DFT results

When triclinic C₆H₄F₄Br₂P₂ (No. 2) is calculated with PET-MAD-S 1.6+D3(BJ) (machine-learned potential) (remark: without LO-TO splitting), the ω_max(Γ) is 3151 cm^-1.